Simulation summary

compound & symmetry & method & remark & piezoelectric constant d31 [pC/N] & piezoelectric constant d32 [pC/N] & piezoelectric constant d33 [pC/N] & piezoelectric constant d35 [pC/N] \\
\hline
CoW$_2$Cl$_{10}$ & Cc & r2SCAN+U+rVV10 and HSE06 & signs depend on the cell's orientation & -0.1 & -0.1 & 0.1 & -0.1 \\